Simulation summary

1. gallium(III) antimonide: PET-MAD-S 1.6+D3(BJ) (machine-learned potential) volume of the conventional unit cell 227.3 Å³, number of formula units Z 4
2. monoclinic Au1 Fe1 Sb6 [C2/m, No. 12]: r²SCAN+rVV10 cell volume V 816.3 Å³, number of formula units Z 4, volume per atom 25.51 Å³
3. BaTiIrGa [F-43m]: GGA-PBEsol volume of the unit cell (Z = 4) 303.2 Å³, volume per atom 18.95 Å³
4. rhombohedral Hf2 Se10 Sn1 Zr2 [R-3m, No. 166]: GGA-PBEsol unit-cell volume (hexagonal axes, Z = 3) 1033 Å³, volume per atom 22.95 Å³
5. kravtsovite (PdAg2S): GGA-PBEsol cell volume 264.1 Å³, number of formula units Z 4
6. orthorhombic Cd6 S1 Se4 Te1 [C222, No. 21]: Stillinger-Weber (force field) unit cell volume (24 atoms) 676.0 Å³
7. tetragonal Er1 O8 Pa1 V2 [I-4, No. 82]: r²SCAN volume of the conventional unit cell (24 atoms) 281.3 Å³
8. NaGaGeSe4 [I-4]: r²SCAN+rVV10 cell volume 371.3 Å³, number of formula units Z 2, volume per atom 26.52 Å³
9. Tl4BaI6 [C2/m]: r²SCAN+rVV10 unit-cell volume 998.4 Å³, number of formula units Z 2
10. MnCo2 [Fd-3m]: DFT-LDA cell volume 266.1 Å³, number of formula units Z 8
11. orthorhombic CaCm2H8 [Immm, No. 71]: r²SCAN unit cell volume (22 atoms) 225.3 Å³, volume per atom 10.24 Å³
12. rhombohedral Bi1 Ge1 Te3 [R-3, No. 148]: r²SCAN+D4 volume of the unit cell (hexagonal axes, Z = 6) 1033 Å³
13. hcp zinc metal [P6_3/mmc, No. 194]: r²SCAN unit-cell volume (2 atoms) 28.21 Å³
14. monoclinic Sb4 Se5 Te1 [P2_1/c, No. 14]: r²SCAN+rVV10 cell volume 1179 Å³, number of formula units Z 4, volume per atom 29.48 Å³
15. C15 CaPd2 [Fd-3m]: MACE-MPA-0 (machine-learned potential) unit-cell volume (24 atoms) 466.1 Å³
16. triclinic Ag17 Bi18 Cr1 Cs36 [P-1, No. 2]: r²SCAN unit cell volume 3204 Å³, number of atoms in the cell 72
17. Ta2W6NbMo [Amm2]: r²SCAN+rVV10 cell volume (20 atoms) 325.2 Å³, volume per atom 16.26 Å³
18. tetragonal S1 Se1 Y1 [I4/mmm, No. 139]: r²SCAN conventional cell volume 256.8 Å³, number of atoms in the cell 12
19. AuCu3-type ScIn3: PET-MAD-S 1.6 (machine-learned potential) unit-cell volume 90.27 Å³, number of formula units Z 1
20. rhombohedral Bi1 Na2 Nb1 O6 [R3, No. 146]: r²SCAN unit cell volume (hexagonal axes, Z = 3) 372.6 Å³
21. Ba2PdGa [R3m]: SevenNet-l3i5 (machine-learned potential) unit cell volume (hexagonal axes) 490.9 Å³, number of formula units Z 3
22. orthorhombic Ga1 In1 S1 Se1 [Pmn2_1, No. 31]: r²SCAN unit cell volume 195.4 Å³, number of formula units Z 2
23. cubic chromium monocarbide [Fm-3m, No. 225]: HSE unit cell volume (Z = 4) 71.02 Å³
24. cubic Ag1 Sn1 [Pm-3m, No. 221]: MACE-MPA-0 (machine-learned potential) conventional cell volume (Z = 1) 45.89 Å³, volume per atom 22.95 Å³